r²SCAN run on Cu8Pt3 (space group C2/m, monoclinic) finished: mean Bader charge (Pt) = -0.66 e, mean Bader charge (Cu) = 0.25 e
r²SCAN run on Ti6Ba2O11N2 (space group Cm, monoclinic) (remark: signs depend on the cell's orientation) finished: Pockels coefficient (r23) = 0.89 pm/V, Pockels coefficient (r21) = -0.75 pm/V, Pockels coefficient (r31) = -0.49 pm/V, Pockels coefficient (r42) = 0.17 pm/V